First-principles data

When Nb7Mn6 (space group R-3m) is calculated with r²SCAN, the net moment is 0.00 μB per formula unit. When Au$_3$Zr (space group Pmmn) is calculated with r²SCAN, the total spin moment per formula unit is 0.00 μB. We ran r2SCAN+rVV10 on GaIn$_7$P$_8$ (space group F$\bar{4}$3m) and found that its total magnetic moment is 0.00 μB/formula unit. We ran r2SCAN0 on Ruddlesden-Popper ZrSr$_2$O$_4$ (space group I4/mmm) and found that its magnetic moment per formula unit is 0.00 μB. When Eu$_2$SiS$_4$ (space group P2$_1$) is calculated with r2SCAN+rVV10, the net moment per formula unit is 14.0 μB. When CrIn$_2$FeO$_6$ (space group Ibca) is calculated with HSE, the magnetic moment is 0.00 μB/formula unit. When Mg$_6$Ca$_6$Ba (space group R3m) is calculated with r²SCAN, the total spin moment per formula unit is 0.00 μB. When Li8Pr7Ge10 (space group Cmmm) is calculated with r2SCAN+rVV10 (remark: 4f moments left out), the total spin moment is 0.00 μB/formula unit. We ran r²SCAN on InPt$_2$Th (space group P6$_3$/mmc) and found that its net magnetic moment is 0.00 μB per formula unit. When TiTa2W2B4C3 (space group P-6m2) is calculated with GGA-PBEsol, the total magnetic moment is 0.00 μB/formula unit. We ran r²SCAN on Sn$_2$ThN (space group P4/nmm) and found that its net moment is 0.00 μB/formula unit. We ran r²SCAN on Ir$_2$Ba$_4$O$_9$ (space group P$\bar{3}$m1) and found that its magnetic moment is 4.00 μB per formula unit.